DFT results

We ran LDA on SiO2 (Cc) and found that its unit cell volume (Z = 8) is 350.2 Å³. We ran r2SCAN on sodium silver yttrium fluoride (Na2AgYF6) (P2_1/c) and found that its unit cell volume is 301.6 Å³ and its number of formula units Z is 2. When hafnium zirconium selenide (HfZrSe4) (I-4m2) is calculated with rev-vdW-DF2, the unit cell volume is 312.3 Å³ and the number of formula units Z is 2. We ran r²SCAN+D3(BJ) on niobium sulfide (NbS2) (R-3m) and found that its unit cell volume (hexagonal axes) is 177.3 Å³, its number of atoms in the cell is 9 and its volume per atom is 19.70 Å³. We ran r2SCAN on intermetallic BaAu3Ga2 (Cmcm) and found that its unit cell volume is 528.7 Å³, its number of atoms in the cell is 24 and its volume per atom is 22.03 Å³. We ran PBE+U on intermetallic Gd3Cu8Pb4 (P6_3mc) and found that its unit cell volume (Z = 2) is 588.3 Å³. We ran r²SCAN+U on praseodymium copper oxide (Pr2Cu2O5) (Pbam) and found that its unit cell volume is 446.4 Å³ and its number of formula units Z is 4. We ran r2SCAN on intermetallic Sc4AgAu3 (R-3m) and found that its unit cell volume (hexagonal axes) is 468.0 Å³, its number of atoms in the cell is 24 and its volume per atom is 19.50 Å³. When Na2PO8Cl (P3) is calculated with PBEsol, the unit cell volume (12 atoms) is 309.9 Å³ and the volume per atom is 25.83 Å³. When potassium chloride (KCl2) (I4/mmm) is calculated with rev-vdW-DF2, the unit cell volume is 370.1 Å³ and the number of formula units Z is 4. We ran rev-vdW-DF2 on intermetallic VAu2 (Cmcm) and found that its unit cell volume is 196.4 Å³ and its number of atoms in the cell is 12. When tantalum nickel iridium selenide (Ta4Ni7Ir7Se2) (Immm) is calculated with r²SCAN+rVV10, the unit cell volume (Z = 2) is 585.2 Å³ and the volume per atom is 14.63 Å³.